orthorhombic Ca₂Ag₉Zn₃ (space group C222, #21) by DFT (r2SCAN) -> energy above hull 19 meV/atom, cohesive energy 2.62 eV/atom, states at Fermi level 0.35 per eV per atom, unenhanced Sommerfeld coefficient 11.5 mJ/(mol K²), density 7.93 g/cm³